DFT results

Formula  Symmetry  Case  Theory  Result  observed
RbAuS  Cmcm, #63  -  r2SCAN  lowest ω_opt(Γ) (< 0 if imaginary) 33.99 1/cm; orientation-averaged linear thermal expansion coefficient α_L(300 K) 31.91 ×10⁻⁶ K⁻¹; mean Gruneisen parameter ⟨γ⟩ (300 K) 1.232; isobaric heat capacity at room temperature 73.59 J/(mol K); 298.15 K entropy 139.02 J/(mol K)  -
C6H8MnO4S2  P21212, #18  -  r2SCAN+rVV10  constant-volume heat capacity at 50 K 48 J/(mol K); constant-volume heat capacity at 100 K 105 J/(mol K); constant-volume heat capacity at 200 K 176 J/(mol K); constant-volume heat capacity at 298 K 231 J/(mol K); constant-volume heat capacity at 600 K 349 J/(mol K); constant-volume heat capacity at 1000 K 424 J/(mol K)  -
NbFePd4  Pmmm  -  r2SCAN  distance to the convex hull 62 meV per atom; atomization energy per atom 4.86 eV per atom; density of states at the Fermi energy 0.60 per eV per atom; band value of the electronic specific heat coefficient 8.52 mJ/(mol K²); ρ 10.65 g/cm³  -
cristobalite-type BPO4  I-4, #82  at 8 GPa  PET-OMAD-S (machine-learned potential)  lowest ω_opt(Γ) (< 0 if imaginary) 263.9 1/cm; orientation-averaged linear thermal expansion coefficient α_L(300 K) 2.767 ×10⁻⁶ K⁻¹; mean Gruneisen parameter ⟨γ⟩ (300 K) 0.308; isobaric heat capacity at room temperature 77.22 J/(mol K); 298.15 K entropy 59.754 J/(mol K)  BPO4 (I-4) at ambient pressure: linear thermal expansion coefficient 9 10⁻⁶/K (298 to 1273 K)
YZnPO  R-3m, #166  -  r2SCAN  S_vib(50 K) 7.2 J/(mol K); S_vib(100 K) 28.4 J/(mol K); S_vib(200 K) 70.4 J/(mol K); S_vib(298 K) 103.2 J/(mol K); S_vib(600 K) 167.6 J/(mol K); S_vib(1000 K) 217.6 J/(mol K)  -
Sc3FePd12  P4/mmm, #123  -  r2SCAN  distance to the convex hull 8 meV per atom; atomization energy per atom 4.80 eV per atom; density of states at the Fermi energy 0.55 per eV per atom; band value of the electronic specific heat coefficient 20.8 mJ/(mol K²); ρ 9.91 g/cm³  -
VCrAl  P3m1, #156  -  r2SCAN  atomization energy per atom 4.09 eV per atom; density of states at the Fermi energy 0.41 per eV per atom; band value of the electronic specific heat coefficient 2.91 mJ/(mol K²); ρ 5.26 g/cm³  -
Hf3Fe2Si3  Cmcm, #63  -  PBEsol+DMFT at 600 K with a fixed double counting  magnetic-ion contribution to the states at the poorer edge of the DMFT gap (0 if there is no gap or a wide band sets it) 0.00 %; electronic heat capacity coefficient by DMFT 20.72 mJ/(mol K²)  -